r2SCAN predicts that a neutral H interstitial in LaY4Se5 [R-3m] (30-atom cell) has a maximum displacement of a host atom from its unrelaxed position of 0.191 Å. r2SCAN predicts that a neutral Cu interstitial in Ga3Al2P3Sb2 [Cm] (30-atom cell) has a maximum displacement of a host atom from its unrelaxed position of 0.129 Å. r2SCAN predicts that a neutral H interstitial in Cd2HgTe3 [P3m1] (36-atom cell) has a maximum displacement of a host atom from its unrelaxed position of 0.544 Å. r2SCAN predicts that neutral F in an interstitial position (F_i) in trigonal IO6RhSr [P312] (calculated in a cell of 27 atoms) has a maximum displacement of a host atom from its unrelaxed position of 0.498 Å. r2SCAN predicts that neutral Ar in an interstitial position (Ar_i) in tetragonal yttrium palladium silicide (Y2Pd5Si2) [P4/mmm] (calculated in a cell of 36 atoms) has a maximum displacement of a host atom from its unrelaxed position of 0.484 Å.